| Formula | Symmetry | Theory | Electron Frohlich coupling | Electron polaron binding [meV] | Electron polaron mass [m_e] | Hole Frohlich coupling | Hole polaron binding [meV] | Mean longitudinal polar phonon [meV] |
|---|---|---|---|---|---|---|---|---|
| Cd4SeS3 | R3m | r²SCAN+rVV10 and r²SCAN | 0.479 | 16 | 0.15 | 1.29 | 44 | 34 |